Computed values

Crystal, Symmetry, System, Theory, Remark, Result
heidornite (Na₂Ca₃B₅O₁₈S₂H₂Cl), -, Mg_Na center, r²SCAN with HSE06 band edges, -, unpaired electrons (charge +1) 0.00; unpaired electrons (charge 0) 1; unpaired electrons (charge -1) 0.00
rhombohedral Cd₄SeS₃, R3m, "substitutional vanadium impurity at the cadmium site, 3a (0, 0, 0)", r²SCAN+rVV10 with HSE06 band edges, -, unpaired electrons (charge +1) 2; unpaired electrons (charge 0) 3
orthorhombic zinc germanium nitride, Pna2₁, Va_Ge center, r²SCAN with HSE06 band edges, further charges may be stable, unpaired electrons (charge -3) 1
hexagonal SiP₂O₇ (silicon pyrophosphate), P6₃/m, Va_Si center, r²SCAN with HSE06 band edges, -, unpaired electrons (charge -4) 0.00
cubic Na₃SbO₃, I4̄3m, Va_Na center, r²SCAN with HSE06 band edges, further charges may be stable, unpaired electrons (charge 0) 1; unpaired electrons (charge -1) 0.00
orthorhombic MgSeO₄ (magnesium selenate), Pnma, Mgᵢ center, r²SCAN with HSE06 band edges, further charges may be stable, unpaired electrons (charge +2) 0.00; unpaired electrons (charge +1) 1; unpaired electrons (charge 0) 0.00
cubic Zn₃CdTe₄, P4̄3m, Co_Zn center, r²SCAN+rVV10 with HSE06 band edges, -, unpaired electrons (charge 0) 3; unpaired electrons (charge -1) 2
tetragonal AcSF, P4/nmm, Ce_Ac center, r²SCAN with HSE06 band edges, -, unpaired electrons (charge +1) 0.00; unpaired electrons (charge 0) 1
orthorhombic Pd(IO₃)₂ (palladium iodate), Pbca, Oᵢ center, r²SCAN+rVV10 with HSE06 band edges, -, unpaired electrons (charge +2) 0.00; unpaired electrons (charge +1) 1; unpaired electrons (charge 0) 0.00; unpaired electrons (charge -1) 1; unpaired electrons (charge -2) 0.00
LiBaAs, P-6m2, interstitial Ba, r²SCAN+rVV10 with HSE06 band edges, further charges may be stable, unpaired electrons (charge +2) 0.00; unpaired electrons (charge +1) 1
scheelite-type lutetium orthovanadate, -, Va_V center, r²SCAN with HSE06 band edges, further charges may be stable, unpaired electrons (charge +2) 1; unpaired electrons (charge +1) 0.00; unpaired electrons (charge 0) 1; unpaired electrons (charge -1) 0.00; unpaired electrons (charge -2) 1
monoclinic La₂SiO₅ (lanthanum oxyorthosilicate), P2₁/c, Laᵢ center, r²SCAN with HSE06 band edges, -, unpaired electrons (charge +3) 0.00; unpaired electrons (charge +2) 1; unpaired electrons (charge +1) 2; unpaired electrons (charge 0) 1; unpaired electrons (charge -2) 1
topaz-type Al₂GeO₄F₂, -, S_F center, r²SCAN with HSE06 band edges, further charges may be stable, unpaired electrons (charge +3) 0.00; unpaired electrons (charge +2) 1; unpaired electrons (charge +1) 0.00; unpaired electrons (charge 0) 1; unpaired electrons (charge -1) 0.00
anti-bixbyite magnesium phosphide, -, Li_Mg center, r²SCAN with HSE06 band edges, further charges may be stable, unpaired electrons (charge +3) 0.00; unpaired electrons (charge 0) 1; unpaired electrons (charge -1) 0.00
olivine-type Mg₂GeSe₄, -, "Al_Mg center, 4a (0, 0, 0)", r²SCAN with HSE06 band edges, -, unpaired electrons (charge +1) 0.00; unpaired electrons (charge 0) 1; unpaired electrons (charge -1) 0.00
orthorhombic Y₂TeSe₂, Immm, Zr_Y center, r²SCAN+rVV10 with HSE06 band edges, further charges may be stable, unpaired electrons (charge +1) 0.00; unpaired electrons (charge 0) 1
half-Heusler RuNbSb, F4̄3m, Va_Sb center, r²SCAN with HSE06 band edges, -, unpaired electrons (charge +1) 0.00; unpaired electrons (charge 0) 1
cubic Ga₄SbAs₃, P4̄3m, Sbᵢ center, r²SCAN+rVV10 with HSE06 band edges, -, unpaired electrons (charge +1) 0.00; unpaired electrons (charge 0) 1; unpaired electrons (charge -1) 0.00
feldspar-type Ga₂SrSi₂O₈, -, La_Sr center, r²SCAN with HSE06 band edges, -, unpaired electrons (charge +1) 0.00; unpaired electrons (charge 0) 1; unpaired electrons (charge -1) 0.00
triclinic V₂Bi₄O₁₁, P1̄, "Cl_O center, 2i position, fractional coordinates 0.02, 0.76, 0.49", r²SCAN with HSE06 band edges, further charges may be stable, unpaired electrons (charge +1) 0.00; unpaired electrons (charge 0) 1
rhombohedral barium titanate, -, Co_Ti center, r²SCAN with HSE06 band edges, -, unpaired electrons (charge +2) 3; unpaired electrons (charge 0) 5; unpaired electrons (charge -1) 4; unpaired electrons (charge -2) 3; unpaired electrons (charge -3) 2